Pb2TeCl2 (P-3m1) by r²SCAN+rVV10 => unit cell volume (5 atoms) 154.6 Å³
CoNi₅Cu₁₀ (Cmmm, no. 65) by MACE-MPA-0 (machine-learned potential) => unit cell volume (32 atoms) 371.3 Å³
CuCrCl₃Br (P1, no. 1) by GGA-PBEsol (remark: not the ground state) => unit cell volume (6 atoms) 148.8 Å³
SrCaHfNbO6 (I-4) by MACE-MPA-0 (machine-learned potential) => unit cell volume (20 atoms) 267.5 Å³
berthierite (FeSb₂S₄) (Pnma, no. 62) by MS2 => unit cell volume (28 atoms) 559.2 Å³
Zr₃TiSe₁₂ (Cm, no. 8) by r²SCAN+D3(BJ) => unit cell volume 747.9 Å³, number of formula units Z 2
Cd2Zr3O8 (C2/m) by r²SCAN => unit cell volume 368.8 Å³, number of atoms in the cell 26
CsAg2RhCl6 (R-3) by r²SCAN => unit cell volume (hexagonal axes) 918.0 Å³, number of atoms in the cell 30
SrZn2As2 (P-3m1) by PBE+D3(BJ) => unit cell volume 110.2 Å³, number of formula units Z 1
Rh3Ga (Pm-3m) by HSEsol+SOC => unit cell volume 53.31 Å³, number of formula units Z 1, volume per atom 13.33 Å³
CaRh₂BeB₂ (Cmmm, no. 65) by GGA-PBE => unit cell volume (12 atoms) 140.9 Å³, volume per atom 11.74 Å³
Ca₂MgO₃ (P3̄m1, no. 164) by HSE => unit cell volume 73.51 Å³, number of atoms in the cell 6
NiAs-type TiS by SCAN+rVV10 => unit cell volume (4 atoms) 58.73 Å³
PtAlO₂ (R3̄m, no. 166) by r²SCAN => unit cell volume (hexagonal axes, Z = 3) 124.4 Å³
NbIr₃ (Pm3̄m, no. 221) by GGA-PBEsol => unit cell volume 58.48 Å³, number of atoms in the cell 4
Ta₂WRu₉ (P4/mmm, no. 123) by GGA-PBEsol => unit cell volume 170.2 Å³, number of atoms in the cell 12
Na₂Ti₂Sb₂O (I4/mmm, no. 139) by PBE0 => unit cell volume 290.5 Å³, number of formula units Z 2
Sn₂NCl (R3̄m, no. 166) by optB88-vdW => unit cell volume (hexagonal axes) 251.3 Å³, number of formula units Z 3
V₂CoGa (Ama2, no. 40) by r²SCAN => unit cell volume 199.3 Å³, number of formula units Z 4, volume per atom 12.45 Å³
KCr3Si2O9 (P63/mmc) by r²SCAN => unit cell volume 365.4 Å³, number of formula units Z 2
Cs₄CuAu₂Ag (Pmm2, no. 25) by r²SCAN => unit cell volume 327.2 Å³, number of atoms in the cell 8, volume per atom 40.90 Å³
InTaO₄ (Cmcm, no. 63) by PET-MAD-S 1.6 (machine-learned potential) => unit cell volume (Z = 4) 355.1 Å³, volume per atom 14.80 Å³
Co₂Ni₄N (Cmmm, no. 65) by r²SCAN => unit cell volume 145.0 Å³, number of formula units Z 2
Ag2MgGeS4 (I-4) by r²SCAN => unit cell volume (Z = 2) 357.9 Å³
Y₃Cr₅GeO₁₄ (P3, no. 143) by PBE+U => unit cell volume 286.3 Å³, number of formula units Z 1
Cd₆S₅Se (P3m1, no. 156) by r²SCAN => unit cell volume (Z = 1) 311.4 Å³
YCrSbO₆ (C2, no. 5) by r²SCAN+U => unit cell volume (18 atoms) 220.3 Å³, volume per atom 12.24 Å³
Ba₃Fe₃SbSi₂O₁₄ (P321, no. 150) by r²SCAN => unit cell volume 333.3 Å³, number of formula units Z 1, volume per atom 14.49 Å³
Ir₂NiSn (P4/mmm, no. 123) by GGA-PBEsol => unit cell volume (4 atoms) 57.82 Å³, volume per atom 14.46 Å³
Sc₃Al₂B₃N₈ (Pmm2, no. 25) by PBE+D3(BJ) => unit cell volume (Z = 1) 193.6 Å³
Al₂S₂Se (Imm2, no. 44) by DFT-LDA => unit cell volume (10 atoms) 214.1 Å³
GeTeSe (I2₁2₁2₁, no. 24) by r²SCAN+rVV10 => unit cell volume 369.0 Å³, number of formula units Z 4, volume per atom 30.75 Å³